With r²SCAN+rVV10, we obtain for Ba₂ZnBiAs (P2₁/m) a Vzz at the Zn nucleus of 11.0 ×10²¹ V/m², a ηQ(Zn) of 0.60, a magnitude of CQ(Zn) of 32.3 MHz, a highest-frequency Zn NQR line of 9.13 MHz, a Vzz at the Bi nucleus of 25.6 ×10²¹ V/m² and a ηQ(Bi) of 1.

Calculations on B2 AuCd (Pm-3m) with r2SCAN yield a calculated VBM–CBM gap of 0.00 eV.

Calculations on YBe2B4O8(BO3) (Pna21) with r2SCAN yield a c-axis hole mass mh,c of 4.3 m0 and a hole effective mass along [010] of 7.4 m0.

Calculations on SrCu₄SbP₂ (P4/mmm) with r2SCAN yield a V/N of 17.8 Å³ per atom.

With HSE06 + spin-orbit coupling, we obtain for LaAg2BiO2Se2 (P4mm) a 600 K conductivity-to-relaxation-time ratio (undoped) of 0.0013 ×10¹⁸ per Ω m s and a 900 K conductivity-to-relaxation-time ratio (undoped) of 0.045 ×10¹⁸ per Ω m s.

With r2SCAN, we obtain for MgHfRh₂ (Fm3̄m) a F_vib(50 K) of 33 meV atom⁻¹, a F_vib(100 K) of 30 meV atom⁻¹, a F_vib(200 K) of 14 meV atom⁻¹, a F_vib(298 K) of -14 meV atom⁻¹, a F_vib(600 K) of -141 meV atom⁻¹ and a F_vib(1000 K) of -368 meV atom⁻¹.

Calculations on V_O in La₃Ga₅SnO₁₄ (P321) (6g (0.08, 0.23, 0.76)) with r²SCAN with HSE06 band edges (remark: further charges may be stable; By its imaginary polar vibration the perfect crystal would distort at 0 K, and these numbers are for the undistorted form) yield a (2+/0) thermodynamic transition level above the valence band edge of 3.00 eV and a (2+/0) thermodynamic transition level below the conduction band edge of 2.17 eV.

With HSE06, we obtain for Fe6OF11 (Cm) a calculated VBM–CBM gap of 1.97 eV.

With r2SCAN, we obtain for Li₄CrNbTe₂O₁₂ (P1) a local magnetic moment on Cr of 2.38 μB.

With LDA, we obtain for As_Al× (site 8 of 8) in Al₈PAs₅Sb₂ (Cm) (48-atom supercell, referenced to the pure elements) (remark: doubtful: it includes the strain energy of another functional's geometry) a formation energy of 1.61 eV.

Calculations on BiSc₄Te₃ (Cmmm) with r²SCAN+rVV10 yield a Bi 6s contribution to N(EF) in states per eV per Bi atom of 0.004, a Bi 6p contribution to N(EF) in states per eV per Bi atom of 0.093, a Sc 3d contribution to N(EF) in states per eV per Sc atom of 1.12, a Te 5s contribution to N(EF) in states per eV per Te atom of 0.006 and a Te 5p contribution to N(EF) in states per eV per Te atom of 0.059.

With r²SCAN with HSE06 band edges, we obtain for P_Si in ordered Ge₀.₇₅Si₀.₂₅O₂ (P3₂21) (remark: further charges may be stable) a ZPL energy for hole capture by the 0 charge state of 4.92 eV, a relaxation energy for hole capture in charge state 0 of 2.19 eV, a mean phonon energy of the q → q + 1 hole-capture transition with q = 0 of 63 meV, a lower bound on the Huang–Rhys factor S for hole capture in charge state 0 of 35.0, a classical hole capture barrier (q = 0) of 0.85 eV and a luminescence peak if a centre of charge 0 captures a hole radiatively of 2.72 eV.

With HSE06, we obtain for Hg2SnPbP4 (I-4) a ΔEf of 0.07 eV atom⁻¹.

Calculations on Ta₂V₄CN₂ (C2) (at the lattice parameters of Ta₂Nb₄CN₂) with r²SCAN+SOC yield a near-Fermi-level density of states (DOS, window half-width ≈ 0.2 eV) of 0.556 states/eV per atom.

Calculations on Sn2SiGe2 (R3m) with PET-OMat-S (machine-learned potential) yield a bulk modulus B0 of 49 GPa.

With r²SCAN+rVV10, we obtain for ordered Mg₀.₂₅Cd₀.₇₅Te (P4̄3m) a shear modulus G of 13 GPa and a tensile modulus of 36 GPa.

Calculations on Sr₂ZrGeS₅ (Cmc2₁) with r2SCAN yield an electron effective mass for density of states calculations of 1.6 m0, a conduction band effective density of states Nc at 300 K of 5e+19 cm^-3, a gap to the next-higher conduction band of 0.03 eV, a hole effective mass mp* of 0.97 m0, a hole DOS mass mdh of 1.5 m0 and an effective DOS Nv (T = 300 K) of 4.6e+19 cm^-3.

Calculations on V migration by the interstitial mechanism in Al2O3 (R-3c) (corundum, charge +2, unpaired electrons: 3) with HSE06 yield an E_mig along [0 0 1] of 3.35 eV.

Calculations on Er₂Pt (Pnma) with r2SCAN yield an Er 5d contribution to N(EF) in states per eV per Er atom of 0.92 and a Pt 5d contribution to N(EF) in states per eV per Pt atom of 0.13.

Calculations on TlCr₃S₅ (C2/m) with HSE06 yield a calculated minimum direct band gap of 2.03 eV and a calculated SOC-corrected band gap of 1.58 eV.

Calculations on Tl2PuTa3O12 (R-3m) with r²SCAN+U yield a nearest-neighbour Ta–O distance of 1.96 Å, a nearest-neighbour Pu–O distance of 1.99 Å and a nearest-neighbour Tl–O distance of 3.01 Å.

With PBEsol, we obtain for Ba₂CoGa (R3m) (at the lattice parameters of Ba₂PtGa) (remark: without LO-TO splitting) a highest-frequency Γ mode without LO–TO splitting of 160 cm-1.

Calculations on SnGeBi₂S₅ (R3m) with HSE06 yield a calculated VBM–CBM gap of 0.15 eV.

Calculations on rubidium chlorate (R3m) with r2SCAN yield a ΔEf of -0.81 eV atom⁻¹. In the lab, RbClO3 (R3m) shows a formation enthalpy of -392.4 kJ/mol (298 K).